Computed values

| compound | space group | method | remark | result |
|---|---|---|---|---|
| CaCl2-type PtO<sub>2</sub> | - | r2SCAN+rVV10 | - | magnetic moment 0.00 μB/formula unit |
| TiV3W8 | P-4m2 | DFT-PBEsol | another spin order may be lower | net magnetisation 0.92 μB per formula unit |
| CsAcOs<sub>4</sub>P<sub>4</sub> | No. 123 | DFT-PBE | - | net magnetic moment 0.00 μB/formula unit |
| Mn<sub>2</sub>Cu | No. 12 | DFT-r2SCAN | - | total magnetic moment 0.00 μB/formula unit |
| FeCo<sub>3</sub> | No. 15 | DFT-PBEsol | another spin order may be lower | magnetic moment 7.25 μB per formula unit |
| Li<sub>2</sub>(BF<sub>4</sub>)F | No. 2 | DFT-r2SCAN | - | total spin moment 0.00 μB per formula unit |
| monoclinic CrLaO₄Cl | C2/m, monoclinic | r2SCAN+U | - | total spin moment 0.00 μB per formula unit |
| Mg3As2 | P63/mmc | r2SCAN+rVV10 | - | net magnetisation 0.00 μB per formula unit |
| BaZrTe3 | Pnma | DFT-HSE06 | - | magnetic moment 0.00 μB/formula unit |
| Ba<sub>2</sub>Sr<sub>6</sub>Ag | No. 225 | DFT-r2SCAN | - | magnetic moment 0.32 μB/formula unit |
| Ge<sub>2</sub>Se<sub>3</sub>Cl<sub>2</sub> | No. 44 | r2SCAN+D4 | - | magnetic moment 0.00 μB/formula unit |
| Mn4Co8Si3Ge | Pm-3m | DFT-PBEsol | another spin order may be lower | net moment per formula unit 20.0 μB |
| Li<sub>2</sub>Mg<sub>3</sub>VMo<sub>6</sub>N<sub>12</sub> | No. 162 | DFT-r2SCAN | the magnetic order is undecided | magnetic moment 1.05 μB per formula unit |
| Sc2Ge | Pmma | DFT-r2SCAN | the magnetic order is undecided | magnetic moment per formula unit 0.11 μB |
| Zr2WO4(PO4)2 | Pbcn | DFT-r2SCAN | - | total magnetic moment 0.00 μB/formula unit |
| Bi(IO<sub>3</sub>)<sub>2</sub>Cl | No. 2 | vdW-DF3-opt2 | - | net magnetic moment 0.00 μB per formula unit |